First-principles data

BaIr2P2 in #139 was studied in DFT-r2SCAN, where its plasma energy (a) equals 4.4 eV and its plasma energy (c) equals 4.2 eV.
Within DFT-r2SCAN, Fe3Al2Si4 in Cmcm is found to have a plasma energy (a) of 5.3 eV, a plasma energy (b) of 1.0 eV and a plasma energy (c) of 1.0 eV.
Within DFT-r2SCAN, YbIrIn5 in P4/mmm is found to have a plasma energy of 4.3 eV, a root mean square Fermi speed of 0.65 ×10⁶ m/s, a states of both spins at Fermi level of 0.38 per eV per atom, an electron phonon coupling lambda of 0.25, a transport electron phonon coupling of 0.25 and a phonon energy below which half of the transport coupling lies of 9.8 meV.
Within DFT-PBEsol, Sc2Fe3Si in #194 is found to have a plasma energy (carriers by spin, each) of 1.4 eV, a states at Fermi level (carriers by spin, each) of 0.24 per eV per atom, an electron phonon coupling lambda (carriers by spin, each) of 0.24 and a transport electron phonon coupling (carriers by spin, each) of 0.23.